Computed values

MgSnF6 (R-3) by DFT-r2SCAN → volume of the conventional unit cell (hexagonal axes, 24 atoms) 321.1 Å³
rhombohedral ZnPbO$_3$ (R32, #155) by DFT-r2SCAN → unit cell volume (hexagonal axes) 370.1 Å³, number of formula units Z 6
In6AlAs6P (R3m) by PET-MAD-S 1.6 (machine-learned potential) → volume of the unit cell (hexagonal axes) 1142 Å³, number of atoms in the cell 42
rock-salt cadmium sulphide (Fm$\bar{3}$m, #225) by PBE+D3(BJ) → cell volume (Z = 4) 162.9 Å³, volume per atom 20.36 Å³